Computed values

According to PET-OMat-S (machine-learned potential), SiGe5N8 (#6) has a unit cell volume of 172.7 Å³, a number of formula units Z of 1 and a volume per atom of 12.33 Å³.
According to r2SCAN, β-triboron silicide has a unit cell volume (64 atoms) of 651.5 Å³.